First-principles data

According to PW91, Zn$_3$HgMgS$_5$ [R3m, rhombohedral] has a cell volume V (hexagonal axes) of 670.1 Å³ and a number of formula units Z of 3.